Simulation summary

## F-43m CdSe(100) on F-43m AlSb(100), fit 2
r2SCAN+rVV10 with dielectric-dependent hybrid r2SCAN band edges results
VBM of the film relative to the substrate: -0.98 eV

## AgAu<sub>5</sub>P (P4/mmm)
GGA-PBEsol results
near-Fermi-level density of states (DOS, window half-width ≈ 0.2 eV): 0.327 states/eV per atom

## pyrochlore LHO (Fd-3m), point defect Cu<sub>i</sub>
r2SCAN, against HSE06's band edges results
donor level below the CBM: 1.42 eV
energy of the defect's acceptor level (E<sub>VBM</sub> = 0): 4.57 eV
deepest defect energy level (above the VBM or below the CBM, whichever is closer): 1.81 eV

## olivine-type Ca<sub>2</sub>SnS<sub>4</sub>(010) surface, outermost layer a half layer of Ca, subsurface S, from the bulk band edges
r2SCAN+rVV10 results
surface EA: 3.27 eV

## InZnAlGaO<sub>x</sub> glass (In:Zn:Al:Ga = 33:30:23:14)
r2SCAN+rVV10 results
remark: a learned potential made the glass
dens.: 5.432 g/cc
Young's modulus E: 104 GPa
mean cation coordination number: 4.74
bond length (mean): 1.993 Å
formation energy E<sub>f</sub>: -2.09 eV per atom

## LaCo<sub>2</sub>Ir<sub>2</sub>B<sub>4</sub> (P-4)
r2SCAN meta-GGA results
maximum on-site magnetic moment: 0.59 Bohr magnetons
spontaneous magnetization: 0.00 T
magnitude of the spin polarisation of the Fermi-level density of states: 0.00 %
E(lowest non-FM order) − E(FM): -6 meV per magnetic atom

## CaSn<sub>4</sub>Te<sub>5</sub> (Immm)
HSE06+SOC results
Seebeck tensor component S<sub>aa</sub> at 300 K without doping: 235 μV/K
Seebeck tensor component S<sub>aa</sub> at 600 K without doping: 188 μV/K
Seebeck tensor component S<sub>aa</sub> at 900 K without doping: 155 μV/K
b-axis Seebeck coefficient α<sub>b</sub> (undoped, T = 300 K): 80 μV/K
b-axis Seebeck coefficient α<sub>b</sub> (undoped, T = 600 K): -4 μV/K
b-axis Seebeck coefficient α<sub>b</sub> (undoped, T = 900 K): -5 μV/K

## Y3Mg3Zn8 (Immm)
r2SCAN meta-GGA results
unscreened intraband plasma energy: 4.06 eV
minimum unscreened plasma energy over polarizations: 3.36 eV
position of the lowest plasmon resonance: 12.70 eV
plasmonic figure of merit −ε′/ε″ at 633 nm: 0.71
solar absorptance α<sub>s</sub> (opaque): 34 %
fraction of daylight transmitted by a 10-nm-thick film: 30 %

## PaO(AsO4) (C2/c)
r2SCAN meta-GGA results
energy above the convex hull: 0.0 meV per atom
atomisation energy per atom: 5.94 eV per atom
crystallographic density D<sub>x</sub>: 5.46 g/cc
heat of formation with spin-orbit effects included: -2.608 eV per atom

## Hf5C4N (Immm), dilute Si solute
r2SCAN meta-GGA results
remark: it replaces C
dissolution enthalpy under solute-saturated conditions: 3.17 eV
ΔV on adding the solute: 11.7 Å³ per solute atom

## DyFe4Si2 (Pnnm)
r2SCAN meta-GGA results
crystallographic density D<sub>x</sub>: 7.41 g/cc
energy relative to competing phases: 20 meV per atom
DOS(E<sub>F</sub>): 0.42 per eV per atom

## K2NiF4-type calcium orthosilicate (I4/mmm), point defect Fe<sub>Ca</sub>
r2SCAN with HSE06 band edges results
number of unpaired spins in charge state +2: 4
number of unpaired spins in charge state +1: 5
number of unpaired spins in charge state 0: 4
number of unpaired spins in charge state -1: 3
number of unpaired spins in charge state -2: 2